DFT results

Ni2MoTiSi4 (No. 10) by r2SCAN → density of states within about 0.2 eV of the Fermi level 0.467 states/eV per atom